Computed values

Task: estimate the r2SCAN result for orthorhombic La2Mg4NiPd (Amm2).
Answer: real part of the dielectric constant at a wavelength of 633 nm -8.3 and ε″(633 nm) 24